DFT results

Ba2P2S6 [P21/c], small electron polaron; r2SCAN+rVV10; trapping energy 0.58 eV; level below conduction band 1.89 eV; distortion energy 1.31 eV